Calculated properties

crystal & space group & method & TCR at 300 K [% per K] & ρ(77 K) [μΩ-cm] & lowest 8 nm nanowire resistivity among the three axes at 300 K [μΩ-cm] & current-weighted MFP at 300 K [nm] & Drude scattering time τ at 300 K [fs] & electronic contribution to the thermal conductivity at 300 K (Wiedemann–Franz law) [W/m·K] \\
\hline
LaYPd$_{4}$Sn$_{2}$ & P$\bar{6}$m2, hexagonal & PBEsol with spin–orbit coupling & 0.35 & 4.7 & 28 & 6.2 & 9.8 & 32 \\
Ca$_{4}$Pd$_{4}$Si$_{3}$ & C2/c, monoclinic & PBEsol & 0.37 & 9.1 & 75 & 5.6 & 13 & 13 \\
Ti$_{2}$AlN & R3m, rhombohedral & r2SCAN & 0.46 & 0.99 & 25 & 8.1 & 18 & 40 \\
ordered W$_{0.75}$Mo$_{0.25}$ & Fm$\bar{3}$m, cubic & r2SCAN & 0.37 & 0.73 & 17 & 16 & 16 & 120 \\